[r2SCAN+rVV10] Sc4GeTe4 [C2/m]: ρλ figure of merit along the worst transport axis = 161 ×10⁻¹⁶ Ω m²
[r2SCAN+rVV10] tetragonal RbMnTe2 [I-4m2, No. 119]: ρλ figure of merit along the worst transport axis = 83.9 ×10⁻¹⁶ Ω m², charge-current spin polarization Pj = 100 %
[DFT (r2SCAN)] tetragonal Hf2TaGa2 [P4/mbm, No. 127]: ρλ figure of merit along the worst transport axis = 18.5 ×10⁻¹⁶ Ω m²
[DFT (r2SCAN)] Pd9Pt2Bi [P4/mmm]: ρλ figure of merit along the worst transport axis = 21.8 ×10⁻¹⁶ Ω m², charge-current spin polarization Pj = -6 %
[DFT (r2SCAN)] tetragonal Rh2MnGe [P4/mmm, No. 123]: ρλ figure of merit along the worst transport axis = 31.0 ×10⁻¹⁶ Ω m², charge-current spin polarization Pj = 33 %
[DFT (r2SCAN)] orthorhombic TaNb2W2 [Cmcm, No. 63]: ρλ figure of merit along the worst transport axis = 8.89 ×10⁻¹⁶ Ω m²
[r2SCAN+U] NiRhCm2O6 [P21/c]: ρλ figure of merit along the worst transport axis = 67.2 ×10⁻¹⁶ Ω m², charge-current spin polarization Pj = 100 %
[DFT (r2SCAN)] orthorhombic SrCu3Al5 [Cmcm, No. 63]: ρλ figure of merit along the worst transport axis = 23.6 ×10⁻¹⁶ Ω m²
[DFT (r2SCAN)] MnNiSb4 [P2/m]: ρλ figure of merit along the worst transport axis = 34.7 ×10⁻¹⁶ Ω m²
[DFT (r2SCAN)] Pd2Cu5Au5 [C2/m]: ρλ figure of merit along the worst transport axis = 15.2 ×10⁻¹⁶ Ω m²
[DFT (r2SCAN)] orthorhombic YCu2Ga5 [Immm, No. 71]: ρλ figure of merit along the worst transport axis = 22.0 ×10⁻¹⁶ Ω m²
[DFT (r2SCAN)] Fe3RhPd4 [Pmma]: ρλ figure of merit along the worst transport axis = 15.4 ×10⁻¹⁶ Ω m², charge-current spin polarization Pj = 64 %
[DFT (r2SCAN)] CuZn4Ga [I4/mcm]: ρλ figure of merit along the worst transport axis = 12.8 ×10⁻¹⁶ Ω m²
[DFT (r2SCAN)] orthorhombic TiWTc [Cmcm, No. 63]: ρλ figure of merit along the worst transport axis = 20.1 ×10⁻¹⁶ Ω m²
[DFT (r2SCAN)] orthorhombic ordered Sr0.5Ca0.5Sn [Pmc21, No. 26]: ρλ figure of merit along the worst transport axis = 59.4 ×10⁻¹⁶ Ω m²
[DFT (r2SCAN)] tetragonal LiLa4Cd3 [I4/mmm, No. 139]: ρλ figure of merit along the worst transport axis = 19.8 ×10⁻¹⁶ Ω m², charge-current spin polarization Pj = -22 %
[DFT (r2SCAN)] orthorhombic Ho2PdGe6 [Amm2, No. 38]: ρλ figure of merit along the worst transport axis = 55.8 ×10⁻¹⁶ Ω m²
[DFT (r2SCAN)] rhombohedral Ag12Te6Se [R-3, No. 148]: ρλ figure of merit along the worst transport axis = 56.2 ×10⁻¹⁶ Ω m²
[DFT (r2SCAN)] tetragonal YZrFe4Si4 [P4/mmm, No. 123]: ρλ figure of merit along the worst transport axis = 20.0 ×10⁻¹⁶ Ω m², charge-current spin polarization Pj = 37 %
[DFT (r2SCAN)] orthorhombic MgIn8Ga2 [Cmmm, No. 65]: ρλ figure of merit along the worst transport axis = 12.2 ×10⁻¹⁶ Ω m²
[DFT (r2SCAN)] HfTi2Al2 [P4/mbm]: ρλ figure of merit along the worst transport axis = 49.0 ×10⁻¹⁶ Ω m²
[DFT (r2SCAN)] orthorhombic TaNi5Pt6 [Cmmm, No. 65]: ρλ figure of merit along the worst transport axis = 13.0 ×10⁻¹⁶ Ω m², charge-current spin polarization Pj = 25 %
[r2SCAN+rVV10] rhombohedral Ba2PdAl [R3m, No. 160]: ρλ figure of merit along the worst transport axis = 50.5 ×10⁻¹⁶ Ω m², charge-current spin polarization Pj = -25 %
[DFT (r2SCAN)] Sc2MgZn16 [R3m]: ρλ figure of merit along the worst transport axis = 20.0 ×10⁻¹⁶ Ω m²
[DFT (r2SCAN)] monoclinic Zn2In2Sn [P2/m, No. 10]: ρλ figure of merit along the worst transport axis = 9.83 ×10⁻¹⁶ Ω m²
[DFT (r2SCAN)] hexagonal MgNi6Si6 [P6/mmm, No. 191]: ρλ figure of merit along the worst transport axis = 25.0 ×10⁻¹⁶ Ω m²
[DFT (r2SCAN)] Ba6Mg5Zn [Cmmm]: ρλ figure of merit along the worst transport axis = 26.3 ×10⁻¹⁶ Ω m²
[DFT (r2SCAN)] tetragonal CoPdZn2 [P4/mmm, No. 123]: ρλ figure of merit along the worst transport axis = 12.5 ×10⁻¹⁶ Ω m², charge-current spin polarization Pj = 57 %
[DFT (r2SCAN)] hexagonal ordered LaNiAs0.5P0.5 [P-6m2, No. 187]: ρλ figure of merit along the worst transport axis = 58.0 ×10⁻¹⁶ Ω m²
[r2SCAN+rVV10] rhombohedral Sr2RhGa [R3m, No. 160]: ρλ figure of merit along the worst transport axis = 24.4 ×10⁻¹⁶ Ω m²
[DFT (r2SCAN)] tetragonal ScRh5In4 [P4/mmm, No. 123]: ρλ figure of merit along the worst transport axis = 39.2 ×10⁻¹⁶ Ω m²
[DFT (r2SCAN)] W3Mo [Cm]: ρλ figure of merit along the worst transport axis = 10.1 ×10⁻¹⁶ Ω m²